Calculated properties

Q: What does r2SCAN give for Ag5Zn4Ga2 in C2/m?
A: The hyperbolic bandwidth is 0.00 eV and the mean interband ε″ (800–2500 nm) is 56.